DFT results

When aluminum orthophosphate in P2_1 is calculated with r²SCAN, the Fröhlich coupling constant α for electrons is 2.13, the electron polaron binding energy is 192 meV, the electron polaron effective mass is 0.86 m_0, the hole Fröhlich parameter α_h is 5.99 and the average LO phonon energy is 88 meV.
We ran r2SCAN+rVV10 on AlSe2Y4 in Cmcm and found that its unscreened plasma frequency is 2.15 eV, its v_F,rms is 2.70 ×10⁵ m/s, its bulk resistivity × electron mean free path is 30.9 ×10⁻¹⁶ Ω m², its ω_p,min is 1.59 eV, its largest principal value of ω_p is 2.57 eV and its ρλ product along the best axis is 22.6 ×10⁻¹⁶ Ω m².
We ran r2SCAN+rVV10 on La4SiTe3 in P2/c (remark: metallic, and in good metals electrons carry most of the heat) and found that its ratio of bulk to shear moduli (K/G) is 1.87, its longitudinal sound velocity is 4.07 km/s, its sound velocity v_T (shear mode) is 2.27 km/s, its average speed of sound is 2.53 km/s, its Debye temperature θ_D is 234 K and its κ_ph,min is 0.46 W/m·K.
When the ZnTe (110)/BaGeO3 (001) heterojunction is calculated with r2SCAN+rVV10 with HSE06 band edges, the VBO (ZnTe relative to BaGeO3) is 2.83 eV and the CBO (ZnTe relative to BaGeO3) is -0.644 eV.
We ran r2SCAN with HSE06 band edges on Li on Au's site in LiAuF4 in C2/c (in the growth that favours it most) and found that its formation energy at the VBM for charge state -2 is 8.23 eV.
When Al17Cr12 in I-43m is calculated with r²SCAN, the nearest-neighbour Cr–Cr distance is 2.35 angstrom, the nearest-neighbour Cr–Al distance is 2.64 angstrom and the nearest-neighbour Al–Al distance is 2.72 angstrom.
When YbIr in Pm-3m is calculated with r²SCAN, the reflectance at 450 nm is 46 %, the reflectance at 550 nm is 56 %, the reflectance at 633 nm is 63 % and the reflectance at 650 nm is 64 %.
When Rb4Cd2PbGe in Amm2 is calculated with r²SCAN, the E_above_hull is 2 meV/atom, the cohesive energy is 1.70 eV/atom, the calculated density is 4.36 g/cm³ and the formation enthalpy with spin-orbit coupling is -0.230 eV/atom.